Computed values

crystal & symmetry & method & stiffness matrix element C12 [GPa] & stiffness matrix element C13 [GPa] & stiffness matrix element C33 [GPa] & stiffness matrix element C44 [GPa] & largest single-site spin moment (m_max) [Bohr magnetons] & Poisson's ratio (Hill) \\
\hline
Ni2Pt & P-3m1 & DFT (PBEsol) & 178.6 & 146.7 & 395.2 & 92.12 & 0.713 & 0.308 \\